Simulation summary

[r2SCAN+U] CrSb(PO4)2 (space group #11): elastic constant (C11) = 105 GPa, elastic constant (C12) = 20.8 GPa, elastic constant (C13) = 59.3 GPa, elastic constant (C22) = 103 GPa, elastic constant (C23) = 22.3 GPa, elastic constant (C33) = 169 GPa
[r2SCAN] La2NiPdGe2 (space group #187): elastic constant (C11) = 147 GPa, elastic constant (C12) = 97.2 GPa, elastic constant (C13) = 59.6 GPa, elastic constant (C33) = 114 GPa, elastic constant (C44) = 28.1 GPa
[r2SCAN] NbFeNiIr (space group #47): elastic constant (C44) = 146 GPa, elastic constant (C55) = 150 GPa, elastic constant (C66) = 170 GPa
[r2SCAN] PdP4 (space group #14): elastic constant (C44) = 48.7 GPa, elastic constant (C55) = 51.1 GPa, elastic constant (C66) = 27.1 GPa, elastic constant (C15) = -13.6 GPa, elastic constant (C25) = -4.8 GPa, elastic constant (C35) = -19.4 GPa
[r2SCAN] MnFeCo2Ir2Ga2 (space group #115): elastic constant (C11) = 362 GPa, elastic constant (C12) = 95.4 GPa, elastic constant (C13) = 177 GPa, elastic constant (C33) = 274 GPa, elastic constant (C44) = 132 GPa, elastic constant (C66) = 48.1 GPa
[r2SCAN+rVV10] Na2CaHgSb2 (space group #26): elastic constant (C11) = 73.5 GPa, elastic constant (C12) = 22.9 GPa, elastic constant (C13) = 18.6 GPa, elastic constant (C22) = 61.4 GPa, elastic constant (C23) = 19.1 GPa, elastic constant (C33) = 60.2 GPa
[r2SCAN+U] CaTi2O4-type MgCr2O4: elastic constant (C11) = 401 GPa, elastic constant (C12) = 109 GPa, elastic constant (C13) = 71.0 GPa, elastic constant (C22) = 389 GPa, elastic constant (C23) = 145 GPa, elastic constant (C33) = 385 GPa
[r2SCAN] TiNi6Ga (space group P4/mmm): elastic constant (C11) = 289 GPa, elastic constant (C12) = 164 GPa, elastic constant (C13) = 177 GPa, elastic constant (C33) = 276 GPa, elastic constant (C44) = 138 GPa, elastic constant (C66) = 130 GPa
[r2SCAN] IrTa(PO4)3 (space group #1): elastic constant (C44) = 56.1 GPa, elastic constant (C55) = 59.8 GPa, elastic constant (C66) = 51.8 GPa, elastic constant (C14) = -3.2 GPa, elastic constant (C15) = -3.0 GPa, elastic constant (C16) = 3.8 GPa
[r2SCAN] ScRuIn (space group #107): elastic constant (C11) = 213 GPa, elastic constant (C12) = 92.2 GPa, elastic constant (C13) = 95.4 GPa, elastic constant (C33) = 149 GPa, elastic constant (C44) = 87.3 GPa, elastic constant (C66) = 93.2 GPa
[r2SCAN] YAsO3 (space group P21/m) (remark: elastically unstable): elastic constant (C46) = 56.3 GPa
[r2SCAN] anatase-type TaON: elastic constant (C11) = 479 GPa, elastic constant (C12) = 130 GPa, elastic constant (C13) = 164 GPa, elastic constant (C33) = 231 GPa, elastic constant (C44) = 49.1 GPa, elastic constant (C66) = 67.8 GPa
[r2SCAN] Mn2RhSe4 (space group #8): elastic constant (C44) = 34.1 GPa, elastic constant (C55) = 28.1 GPa, elastic constant (C66) = 21.2 GPa, elastic constant (C15) = -5.9 GPa, elastic constant (C25) = 3.1 GPa, elastic constant (C35) = -3.6 GPa
[r2SCAN+U] LiNiPO4 (space group Cmcm): elastic constant (C11) = 266 GPa, elastic constant (C12) = 67.5 GPa, elastic constant (C13) = 73.9 GPa, elastic constant (C22) = 253 GPa, elastic constant (C23) = 92.4 GPa, elastic constant (C33) = 219 GPa
[r2SCAN] Mg3Ir2Ag (space group #123): elastic constant (C11) = 177 GPa, elastic constant (C12) = 101 GPa, elastic constant (C13) = 83.5 GPa, elastic constant (C33) = 164 GPa, elastic constant (C44) = 72.7 GPa, elastic constant (C66) = 94.3 GPa
[r2SCAN+U] CoGaTeO6 (space group #102): elastic constant (C11) = 299 GPa, elastic constant (C12) = 197 GPa, elastic constant (C13) = 146 GPa, elastic constant (C33) = 511 GPa, elastic constant (C44) = 136 GPa, elastic constant (C66) = 221 GPa
[r2SCAN] Ta4V3 (space group P6/mmm): elastic constant (C11) = 265 GPa, elastic constant (C12) = 174 GPa, elastic constant (C13) = 157 GPa, elastic constant (C33) = 337 GPa, elastic constant (C44) = 69.6 GPa
[r2SCAN] Co2Ni9Zn (space group #123): elastic constant (C11) = 279 GPa, elastic constant (C12) = 185 GPa, elastic constant (C13) = 164 GPa, elastic constant (C33) = 287 GPa, elastic constant (C44) = 136 GPa, elastic constant (C66) = 152 GPa
[r2SCAN] Ta5Nb2W5 (space group #12): elastic constant (C46) = -1.9 GPa
[r2SCAN] brannerite-type ZnV2O6: elastic constant (C11) = 138 GPa, elastic constant (C12) = 83.2 GPa, elastic constant (C13) = 30.0 GPa, elastic constant (C22) = 231 GPa, elastic constant (C23) = 79.3 GPa, elastic constant (C33) = 86.8 GPa
[r2SCAN] CuGeF6 (space group #2): elastic constant (C11) = 76.8 GPa, elastic constant (C12) = 0.0 GPa, elastic constant (C13) = 35.4 GPa, elastic constant (C22) = 56.4 GPa, elastic constant (C23) = 30.9 GPa, elastic constant (C33) = 111 GPa
[r2SCAN] La8Cu2Zn (space group #12): elastic constant (C44) = 22.0 GPa, elastic constant (C55) = 9.1 GPa, elastic constant (C66) = 22.1 GPa, elastic constant (C15) = -0.7 GPa, elastic constant (C25) = -4.8 GPa, elastic constant (C35) = -2.4 GPa
[r2SCAN] Sr2RhIr2 (space group #71): elastic constant (C44) = 27.6 GPa, elastic constant (C55) = 22.8 GPa, elastic constant (C66) = 47.0 GPa
[r2SCAN] Co2NiRh (space group I-4m2): elastic constant (C11) = 286 GPa, elastic constant (C12) = 189 GPa, elastic constant (C13) = 183 GPa, elastic constant (C33) = 300 GPa, elastic constant (C44) = 146 GPa, elastic constant (C66) = 125 GPa